1. ScPSe3S [P-1], H interstitial defect (H_i): DD-RSH-CAM transition level ε(+/-) measured from the VBM 1.66 eV, transition level ε(+/-) measured down from the CBM 0.69 eV
2. Be2SnSiAs4 [I-4], H interstitial defect (H_i): r2SCAN with HSE06 band edges transition level ε(+/-) measured from the VBM 0.73 eV, transition level ε(+/-) measured down from the CBM 0.58 eV
3. amorphous InGaZnO4, H incorporated on the O site (H_O), mean value for the sites sampled: r2SCAN meta-GGA (remark: the same calculation in HSE06 failed its lab check; a learned potential made the glass; only 1 of 6 sites gave a value) transition level ε(+/-) measured from the VBM 2.50 eV
4. ZnIn2Te3Se [P1], Se vacancy (V_Se): HSE06 hybrid DFT transition level ε(2+/0) measured from the VBM 0.31 eV, transition level ε(2+/0) measured down from the CBM 1.33 eV, transition level ε(0/2-) measured from the VBM 1.56 eV, transition level ε(0/2-) measured down from the CBM 0.08 eV
5. Cs2Ba3Cu2Sb2S10 [C2/m], P atom occupying a S lattice site (P_S), 8j site at (0.06, 0.14, 0.74): r2SCAN+rVV10 with HSE06 band edges transition level ε(2-/3-) measured from the VBM 1.74 eV, transition level ε(2-/3-) measured down from the CBM 0.67 eV
6. Na2HfSi2O7 [P-1], Nb atom occupying a Hf lattice site (Nb_Hf): HSE06 hybrid DFT transition level ε(+/0) measured from the VBM 3.80 eV, transition level ε(+/0) measured down from the CBM 2.68 eV, transition level ε(0/-) measured from the VBM 5.27 eV, transition level ε(0/-) measured down from the CBM 1.21 eV
7. Zr3GeO8 [I-42m], Al atom occupying a Zr lattice site (Al_Zr), Wyckoff position 4d (0, 0.5, 0.25): r2SCAN with HSE06 band edges (remark: further charges may be stable) transition level ε(2+/-) measured from the VBM 0.95 eV, transition level ε(2+/-) measured down from the CBM 4.78 eV
8. Ba4La3F17 [P1], O atom occupying a F lattice site (O_F), Wyckoff position 1a (0.06, 0.29, 0.96): HSE06 hybrid DFT transition level ε(+/0) measured from the VBM 1.71 eV, transition level ε(+/0) measured down from the CBM 6.56 eV, transition level ε(0/-) measured from the VBM 3.14 eV, transition level ε(0/-) measured down from the CBM 5.14 eV